Pd8InGa2 [C2/m] by r2SCAN => interband part of Im ε(ω) at a photon energy of 3 eV 9.6, interband part of Im ε(ω) at a photon energy of 5 eV 5.8
BaSiS3 [C2/c] by r2SCAN+rVV10 => average frequency weighted by the Ba partial VDOS 80 cm^-1, average frequency weighted by the Si partial VDOS 391 cm^-1, average frequency weighted by the S partial VDOS 230 cm^-1
Fddd SrN6(011) on P-4m2 InGaAs2(100) [zincblende (110)] by r2SCAN+rVV10 => work per unit area to separate the interface into two free surfaces 0.583 J/m^2, closest atomic contact across the interface 2.13 Å, interface dipole potential step ΔV -0.674 eV
Mg3Ag4In [R-3m] by r2SCAN => formation energy -0.19 eV/atom